Crystal	Symmetry	Functional	Sommerfeld parameter γ [mJ/(mol K²)]
CaPd2P4	I4/mmm	PBEsol+DMFT	1.239